DFT results

With HSE06 + spin-orbit coupling, we obtain for the In0.1875Ga0.8125P0.1875Sb0.8125–GaSb heterointerface, (001) orientation, at the in-plane lattice constant of GaSb an electron barrier from the first layer into the second of 0.204 eV, a hole barrier from the first layer into the second of -0.047 eV, a calculated first layer's gap of 0.432 eV and a calculated second layer's gap of 0.589 eV.
Calculations on the Pb0.5Sr0.5TiO3–NaTaO3 heterointerface, (001) orientation, at the in-plane lattice constant of KTaO3 with a dielectric-dependent hybrid + spin-orbit coupling (remark: this method failed a lab check: barrier for electrons) yield an electron barrier from the first layer into the second of 0.371 eV.